Calculated properties

We ran DFT (r2SCAN) on orthorhombic Hf$_2$Mg$_3$Sc$_2$ (Cmmm) and found that its quadrupole coupling size (Hf) is 853 MHz and its highest NQR line (Hf) is 182 MHz.

We ran DFT (PBEsol) on orthorhombic Bi$_2$Sr$_2$O$_5$ (Pnma) and found that its volume is 18.6 Å³ per atom.

When monoclinic MnTl$_2$Cl$_5$ (Cm) is calculated with r²SCAN+U+rVV10, the hole mass (at 16° from the normal to the ab plane) is 1.4 m_e, the hole mass (along b) is 3.2 m_e and the hole mass (at 16° from a) is 6.4 m_e.

When monoclinic AlAu$_6$Cu$_2$ (C2/m) is calculated with DFT (r2SCAN), the quadrupole coupling size (Al) is 5.04 MHz and the highest NQR line (Al) is 1.40 MHz.

We ran r²SCAN+U on monoclinic CrSrF$_4$ (C2/c) and found that its electron density of states mass is 9.9 m_e, its effective density of conduction states at 300 K is 7.8e+20 per cm³, its distance to the next conduction band of its spin is 0.00 eV, its distance to the conduction bottom of the other spin is 0.27 eV, its hole mass is 16 m_e and its hole density of states mass is 9.0 m_e.

We ran DFT (PBEsol) on triclinic Os$_9$O$_{10}$ (P-1) and found that its volume is 11.3 Å³ per atom.

We ran PET-OMat-S (machine-learned potential) on cubic Fe$_{13}$Ge$_3$ (Pm-3m) (uniaxial strain ∥ [111]: +3%, transverse dimensions constant) and found that its energy relative to the unstrained cell is 8.342 meV/atom and its uniaxial stress, positive in tension is 7.161 GPa.

We ran DFT (r2SCAN) on orthorhombic IrGaSe$_3$ (Pnma) and found that its formation energy is -0.54 eV per atom.

We ran DFT (r2SCAN) on cubic HfCa$_6$S$_8$ (Fm-3m) (T/K = 600) and found that its frequency below which heat is carried in 100 nm grains (50%) is 89 cm-1 and its frequency below which heat is carried in 100 nm grains (90%) is 202 cm-1.

We ran DFT (r2SCAN) on NASICON-type MnTi$_4$P$_6$O$_{24}$ (remark: the magnetic order is undecided) and found that its net magnetic moment is 0.14 μB per atom.

When hexagonal Cu$_3$Mn (P6$_3$/mmc) is calculated with DFT (r2SCAN), the field gradient Vzz (Cu) is 1.01 ×10²¹ V/m², the field gradient's asymmetry (Cu) is 0.48, the quadrupole coupling size (Cu) is 5.37 MHz and the highest NQR line (Cu) is 2.79 MHz.

When monoclinic RhGaLi$_2$O$_4$ (P2/m) is calculated with DFT (PBEsol), the static dielectric constant is 18.9.

When cubic UKCs$_2$Cl$_6$ (Fm-3m) is calculated with r²SCAN+U, the magnetisation is 0.094 T.

We ran MACE-MPA-0 (machine-learned potential) on tetragonal Au$_2$PtMg$_3$ (P4/mmm) and found that its lowest optical phonon at the zone centre (negative if imaginary) is 54.50 cm⁻¹.

When tetragonal Pt$_3$Sc$_2$Ca (P4/mmm) is calculated with DFT (PBEsol), the bulk modulus is 112 GPa.

When orthorhombic Zn$_2$RuLa (Pnma) is calculated with DFT (r2SCAN), the electrons per atom (filled shells, Zn 3d) is 9.9 and the band centre from the Fermi level (filled shells, Zn 3d) is -7.18 eV.

When SrGdCuTe2Se (Cmcm) is calculated with r²SCAN+rVV10, the largest spin moment within a sphere is 6.99 μB, the mean spin splitting in the top 1 eV of filled states is 0.011 eV, the mean spin splitting in the bottom 1 eV of empty states is 0.004 eV and the best other order less best altermagnet is 0.0 meV per magnetic atom.

We ran DFT-LDA on CsRbH2Cl4 (I422) (at 1.5 GPa) and found that its hole mass (harmonic mean over directions) is 1.241 m_e.

We ran r²SCAN+D3(BJ)-ATM on monoclinic ordered Na$_{0.5}$Rb$_{0.5}$BiTe$_2$ (C2) (remark: doubtful: it includes the strain energy of another functional's geometry) and found that its formation energy is -0.59 eV per atom.

When orthorhombic Sn$_3$Mg$_4$S$_7$ (Imm2) (P = 2 GPa) is calculated with r²SCANh, the calculated band gap is 0.65 eV.

When orthorhombic BeGeCl$_4$ (Cmcm) is calculated with hybrid DFT (HSE06), the calculated band gap is 4.91 eV.

We ran r²SCAN+rVV10 on CuC10N2H8Br4 (P-1) and found that its electron mass (at 9° from a) is 14 m_e and its electron mass (at 4° from c) is 15 m_e.

We ran SCAN on trigonal Ti$_3$SnC$_2$Se$_2$ (P3m1) (P = 6 GPa) and found that its calculated band gap is 0.00 eV.

We ran PET-OMat-S (machine-learned potential) on tetragonal Al$_3$Co$_4$Ge (P4/mmm) (remark: without LO-TO splitting) and found that its highest zone-center phonon frequency is 378 cm⁻¹.